Computed values

When CaLaCo4 (space group R3m) is calculated with DFT-r2SCAN, the convex hull distance ΔE_hull is 172 meV atom⁻¹, the E_coh is 4.01 eV per atom, the DOS(E_F) is 0.32 per eV per atom, the bare Sommerfeld coefficient is 4.50 mJ/(mol K²) and the ρ_calc is 6.95 g/cm^3.
We ran PET-OMAD-S (machine-learned potential) on Hf2TiC3 (space group I4/mmm) and found that its lowest optical phonon frequency at Γ (imaginary shown as negative) is 125.0 cm⁻¹, its average linear thermal expansion coefficient at 300 K is 6.803 10⁻⁶/K, its average Grüneisen parameter at 300 K is 1.752, its isobaric heat capacity C_p at T = 300 K is 113.82 J/(mol K) and its entropy (298.15 K) is 113.28 J/(mol K).
We ran DFT-r2SCAN on MgCu5Zn4 (space group P4/mmm) and found that its convex hull distance ΔE_hull is 33 meV atom⁻¹, its E_coh is 2.81 eV per atom, its DOS(E_F) is 0.24 per eV per atom, its bare Sommerfeld coefficient is 5.8 mJ/(mol K²) and its ρ_calc is 7.74 g/cm^3.
We ran DFT-r2SCAN on HfZrCS (space group P-3m1) and found that its convex hull distance ΔE_hull is 1 meV atom⁻¹, its E_coh is 7.18 eV per atom, its DOS(E_F) is 0.16 per eV per atom, its bare Sommerfeld coefficient is 1.52 mJ/(mol K²), its ρ_calc is 8.58 g/cm^3 and its formation energy with SOC is -1.519 eV per atom.
When Ni3B (space group P21/m) is calculated with DFT-r2SCAN, the convex hull distance ΔE_hull is 87 meV atom⁻¹, the E_coh is 5.19 eV per atom, the DOS(E_F) is 0.55 per eV per atom, the bare Sommerfeld coefficient is 5.20 mJ/(mol K²) and the ρ_calc is 8.33 g/cm^3. In the lab, Ni3B (Pnma) shows a Sommerfeld coefficient of 11.2 mJ/(mol K²) (single crystal) and a density of 8.17 g/cm³ (298 K).
We ran DFT-r2SCAN on Pd12AuB4 (space group Im-3) and found that its convex hull distance ΔE_hull is 69 meV atom⁻¹, its E_coh is 4.74 eV per atom, its DOS(E_F) is 0.40 per eV per atom, its bare Sommerfeld coefficient is 16.0 mJ/(mol K²), its ρ_calc is 10.69 g/cm^3 and its formation energy with SOC is -0.183 eV per atom.
We ran DFT-r2SCAN on Pd5AgP (space group P4/mmm) and found that its C_V,m at 50 K is 57.4 J/(mol K), its C_V,m at 100 K is 118.3 J/(mol K), its C_V,m at 200 K is 156.1 J/(mol K), its C_V,m at 298 K is 165.2 J/(mol K), its C_V,m at 600 K is 172.2 J/(mol K) and its C_V,m at 1000 K is 173.6 J/(mol K).
When Hf5RuZn4 (space group P4/mmm) is calculated with DFT-r2SCAN, the convex hull distance ΔE_hull is 20 meV atom⁻¹, the E_coh is 4.75 eV per atom, the DOS(E_F) is 0.28 per eV per atom, the bare Sommerfeld coefficient is 6.7 mJ/(mol K²), the ρ_calc is 11.93 g/cm^3 and the formation energy with SOC is -0.353 eV per atom.
We ran DFT-r2SCAN on Nb2Zn3Ga3 (space group Pmmm) and found that its convex hull distance ΔE_hull is 31 meV atom⁻¹, its E_coh is 3.52 eV per atom, its DOS(E_F) is 0.30 per eV per atom, its bare Sommerfeld coefficient is 5.76 mJ/(mol K²) and its ρ_calc is 8.12 g/cm^3.
We ran DFT-r2SCAN on Na4MgGe2Se6 (space group C2) and found that its phonon entropy S_ph(50 K) is 64 J/(mol K), its phonon entropy S_ph(100 K) is 185 J/(mol K), its phonon entropy S_ph(200 K) is 368 J/(mol K), its phonon entropy S_ph(298 K) is 488 J/(mol K), its phonon entropy S_ph(600 K) is 708 J/(mol K) and its phonon entropy S_ph(1000 K) is 872 J/(mol K).
When La3RhPd2InSn2 (space group Amm2) is calculated with DFT-r2SCAN, the convex hull distance ΔE_hull is 7 meV atom⁻¹, the E_coh is 4.76 eV per atom, the DOS(E_F) is 0.65 per eV per atom, the bare Sommerfeld coefficient is 13.86 mJ/(mol K²), the ρ_calc is 8.42 g/cm^3 and the formation energy with SOC is -0.944 eV per atom.
We ran DFT-r2SCAN on MgNi2In2 (space group P2_1/m) and found that its convex hull distance ΔE_hull is 57 meV atom⁻¹, its E_coh is 3.33 eV per atom, its DOS(E_F) is 0.55 per eV per atom, its bare Sommerfeld coefficient is 6.55 mJ/(mol K²) and its ρ_calc is 7.18 g/cm^3.